## Ti3C2N (space group Immm), carbon–nitrogen anti-site defect pair, charge: 0
DFT (r2SCAN) results
antisite pair formation energy (nearby sites): 0.06 eV

## La2Au4Ga3Al (space group P-4m2), aluminum–gallium anti-site defect pair, charge: 0
DFT (r2SCAN) results
antisite pair formation energy (nearby sites): -0.07 eV

## Ba3Ca2Si2N6 (space group C2/c), barium–calcium anti-site defect pair, charge: 0
DFT (r2SCAN) results
antisite pair formation energy (nearby sites): 0.99 eV

## CuAu-ordered Ga2SbAs (space group P-4m2), As and Sb on each other's sites, charge: 0
r2SCAN+rVV10 results
antisite pair formation energy (nearby sites): -0.18 eV